Simulation summary

| Formula | Symmetry | System | expt. | Functional | Result |
|---|---|---|---|---|---|
| CsBr₂F | Pmmm | - | - | r2SCAN+rVV10 | density 3.64 g/cm³; energy above competing phases 52 meV/atom; cohesive energy 2.62 eV/atom |
| NaAg2 | Fd-3m | - | - | GGA-PBE | density 6.15 g/cm³; energy above competing phases -78 meV/atom; cohesive energy 2.15 eV/atom; states at Fermi level 0.29 per eV per atom |
| Li₅Co₃H₁₂ | Im-3m | - | - | GGA-PBE | density 2.72 g/cm³; energy above competing phases 32 meV/atom; cohesive energy 2.75 eV/atom; states at Fermi level 0.13 per eV per atom |
| Sr4MnO5 | P3m1 | - | - | r2SCAN+U | density 4.86 g/cm³ |
| copper(II) sulphide | Amm2 | - | CuS (covellite, P63/mmc): density 4.7 g/cm³ | r2SCAN meta-GGA | density 4.72 g/cm³; energy above competing phases 17 meV/atom; states at Fermi level 0.28 per eV per atom |
| Sm₅Mg₄N₇S₄ | P4/mmm | - | - | r2SCAN+rVV10 | density 5.29 g/cm³; energy above competing phases 57 meV/atom |
| lithium bisulfide | P2₁3 | - | LiHS (P42/mmc): density 1.38 g/cm³ | r2SCAN meta-GGA | density 1.37 g/cm³; cohesive energy 3.06 eV/atom |
| BaMnFeAs₂ | Cccm | - | - | r2SCAN meta-GGA | density 5.86 g/cm³; cohesive energy 3.94 eV/atom; states at Fermi level 0.052 per eV per atom |
| ScIr4InAs | P4/mmm | - | - | r2SCAN meta-GGA | density 14.61 g/cm³; cohesive energy 5.67 eV/atom; states at Fermi level 0.33 per eV per atom |
| Tl₂Ba₂CaNi₂O₈ | I4/mmm | - | - | r2SCAN meta-GGA | density 7.40 g/cm³; energy above competing phases 116 meV/atom; cohesive energy 4.58 eV/atom; states at Fermi level 0.18 per eV per atom |
| SrCaP2Se6 | R3 | - | - | r2SCAN+rVV10 | density 3.99 g/cm³; energy above competing phases 74 meV/atom; cohesive energy 3.78 eV/atom |
| Ra₂BiI | I4₁/amd | - | - | r2SCAN+rVV10 | density 6.58 g/cm³; energy above competing phases 7 meV/atom; cohesive energy 3.30 eV/atom |
| CaPt5 | P6/mmm | - | a = 5.322, c = 4.368 Å (Cu5Ca type) | GGA-PBEsol | density 15.76 g/cm³; mean distance to the nearest neighbour 2.730 Å; lattice constant a 5.311 Å; lattice constant c 4.380 Å; mean distance from the Pt site to its first shell of neighbours 2.667 Å |
| Li2CdSb | F-43m | - | - | r2SCAN meta-GGA | density 4.80 g/cm³; energy above competing phases 281 meV/atom; cohesive energy 1.96 eV/atom; states at Fermi level 0.68 per eV per atom |
| Sc₃RuOs₂P₃ | Amm2 | - | - | r2SCAN meta-GGA | density 8.76 g/cm³; energy above competing phases 25 meV/atom; cohesive energy 6.13 eV/atom; states at Fermi level 0.31 per eV per atom |
| Re2MnNiSi2 | Cmcm | no spin | - | r2SCAN meta-GGA | density 12.69 g/cm³; cohesive energy 5.60 eV/atom; states at Fermi level 0.635 per eV per atom |